crystal; space group; functional; result
TiNb2WN4; Pmm2, orthorhombic; DFT-HSE06; "volume of the conventional unit cell 80.01 Å³; number of formula units Z 1"
In2AlAs3; P3m1, trigonal; r²SCAN+D3(BJ); "volume of the unit cell 156.5 Å³; number of formula units Z 1; volume per atom 26.08 Å³"
YAgSi; P-62m, hexagonal; DFT-PBE; volume of the unit cell (9 atoms) 182.0 Å³
Rb3FeH6; Fm-3m; BLYP; "conventional cell volume 688.0 Å³; number of atoms in the cell 40"
In2O2ClBr; Pmm2, orthorhombic; SevenNet-0+D3(BJ) (machine-learned potential); "unit-cell volume 125.7 Å³; number of formula units Z 1"
LaPN2; C2/c, monoclinic; DFT-r2SCAN; "unit cell volume (Z = 4) 280.2 Å³; volume per atom 17.51 Å³"
RbInH2; Cmcm, orthorhombic; DFT-HSE06; volume of the conventional unit cell (16 atoms) 388.0 Å³
B1 magnesium telluride; -; DFT-PBE; "cell volume 213.3 Å³; number of atoms in the cell 8"
Hf2ZrGeO8; Cmmm, orthorhombic; MACE-MPA-0 (machine-learned potential); unit cell volume (Z = 2) 290.4 Å³
Li2AlBTe4; Pc, monoclinic; B3LYP; "volume of the conventional unit cell 446.2 Å³; number of atoms in the cell 16; volume per atom 27.89 Å³"
LiInS2 (lithium thioindate); I41/amd, tetragonal; DFT-r2SCAN; unit cell volume (16 atoms) 303.8 Å³
CaYGa2; Fm-3m; DFT-r2SCAN; "volume of the conventional unit cell 373.1 Å³; number of formula units Z 4"
AgAl3P2Te2; P-4m2, tetragonal; DFT-r2SCAN; "unit cell volume 201.7 Å³; number of formula units Z 1"
Bi2Se3 (bismuth selenide); R-3m, rhombohedral; DFT-PBEsol; "volume of the conventional unit cell (hexagonal axes) 397.1 Å³; number of formula units Z 3"
CaIn2GaAl; I-4m2, tetragonal; r²SCAN+SOC; cell volume (Z = 2) 243.4 Å³
LaUS3; Pnma, orthorhombic; DFT-r2SCAN; "cell volume V 480.8 Å³; number of atoms in the cell 20"
La3ScBr3; Pm-3m, cubic; PET-OMat-S (machine-learned potential); volume of the conventional unit cell (Z = 1) 241.1 Å³
SnGe4; Imma, orthorhombic; r²SCAN+rVV10; "volume of the unit cell 497.8 Å³; number of atoms in the cell 20; volume per atom 24.89 Å³"
BeHgZnTe3; Imm2, orthorhombic; DFT-PBEsol; conventional cell volume (Z = 2) 334.0 Å³
Zr2Ti2N3; Cmmm, orthorhombic; DFT-r2SCAN; unit-cell volume (Z = 2) 172.1 Å³
CeCoSb2; P4/nmm, tetragonal; DFT-r2SCAN; unit-cell volume (Z = 2) 187.2 Å³
LiNi3Si; R3m; DFT-r2SCAN; "unit cell volume (hexagonal axes, Z = 6) 310.5 Å³; volume per atom 10.35 Å³"
ScVF6; Imma, orthorhombic; r²SCAN+U; unit cell volume (Z = 4) 600.6 Å³
ZrO(C2O4); P-1; r²SCAN+rVV10; "unit cell volume 198.7 Å³; number of formula units Z 2; volume per atom 12.42 Å³"
Li2InScO4; P-3m1; DFT-PBE; cell volume (8 atoms) 105.9 Å³
Ge3MoN3; P-6m2; DFT-r2SCAN; "cell volume 195.2 Å³; number of atoms in the cell 14; volume per atom 13.94 Å³"
RbLiSeO4; F-43m, cubic; DFT-r2SCAN; "cell volume V 524.6 Å³; number of atoms in the cell 28; volume per atom 18.73 Å³"
ZnPb4Se2Te3; I-4m2; DFT-PBEsol; "unit cell volume 779.4 Å³; number of atoms in the cell 20"
In5P3As2; C2, monoclinic; SevenNet-l3i5+D3(BJ) (machine-learned potential); "unit cell volume 536.1 Å³; number of atoms in the cell 20; volume per atom 26.80 Å³"
AuSn5Se4; I4/mmm, tetragonal; r²SCAN+rVV10; "volume of the conventional unit cell 512.2 Å³; number of atoms in the cell 20; volume per atom 25.61 Å³"
InF3 (indium fluoride); R-3c, rhombohedral; DFT-r2SCAN; "unit cell volume (hexagonal axes) 355.4 Å³; number of atoms in the cell 24; volume per atom 14.81 Å³"
LiNiSnO4; Imma, orthorhombic; r²SCAN+U; "cell volume 307.7 Å³; number of atoms in the cell 28"